Computed values

[isotropic Eliashberg theory in r2SCAN] MgAl2B2 in P-3m1, spin-orbit: if heavy: isotropic Eliashberg Tc (r2SCAN, SOC-corrected where applicable) = 3.2 K